Simulation summary

At the r2SCAN meta-GGA level, HoMn2Si2 (space group I4/mmm) shows a density of 7.05 g/cm³, an energy above competing phases of -56 meV/atom and a states at Fermi level of 0.37 per eV per atom.

According to r2SCAN meta-GGA, cubic SrMoO3 (space group Pm-3m) has a density of 6.07 g/cm³, an energy above competing phases of -7 meV/atom, a cohesive energy of 5.83 eV/atom and a states at Fermi level of 0.28 per eV per atom. In experiments on it, the density is 6.12 g/cm³ (perovskite, from unit-cell volume).

At the r2SCAN meta-GGA level, BiAgCs4Te (space group R3m) shows a density of 4.25 g/cm³ and a cohesive energy of 2.16 eV/atom.

According to r2SCAN+rVV10, amorphous Sb18Ge14Te51Se17 (remark: a learned potential made the glass) has a density of 5.426 g/cm³, a Young's modulus of 19.868 GPa, a mean coordination of 2.570, a mean bond length of 2.708 Å and a formation energy of -0.024 eV/atom.

According to r2SCAN meta-GGA, Sc8C3As2 (space group C2/m) has a density of 3.61 g/cm³.

At the r2SCAN meta-GGA level, Cd3Zn2SeS4 (space group Cm) shows a density of 4.763 g/cm³, a mean distance to the nearest neighbour of 2.431 Å, a lattice constant a of 13.42 Å, a lattice constant b of 4.035 Å, a lattice constant c of 9.931 Å and a β of the conventional cell of 118.9 °.

At the r2SCAN+rVV10 level, CoLa2Sb3 (space group P4/nmm) shows a density of 6.99 g/cm³, an energy above competing phases of 80 meV/atom, a cohesive energy of 4.61 eV/atom and a states at Fermi level of 0.38 per eV per atom.

At the r2SCAN+rVV10 level, InSCl (space group P3m1) shows a density of 3.65 g/cm³, an energy above competing phases of 94 meV/atom and a cohesive energy of 3.33 eV/atom.